{"compound": "Y2Rh2Zn", "space_group": "#15", "method": "GGA-PBEsol", "cell volume (20 atoms) [Å³]": 386.8, "volume per atom [Å³]": 19.34}
{"compound": "Ba2SrPoO6", "space_group": "#148", "method": "r²SCAN", "cell volume V (hexagonal axes, 30 atoms) [Å³]": 506.4}
{"compound": "Ta2MoO8", "space_group": "Cmm2", "method": "r²SCAN", "unit cell volume (Z = 2) [Å³]": 304.0}
{"compound": "InGaAl2P4", "space_group": "Amm2", "method": "PET-OMAD-S (machine-learned potential)", "conventional cell volume [Å³]": 344.7, "number of formula units Z": 2, "volume per atom [Å³]": 21.54}